Computed values

Ti3Se4Br2(001) slab (space group C2/m, monoclinic), slab: large by RPBE → *N2 adsorption energy ΔE from RPBE -0.01 eV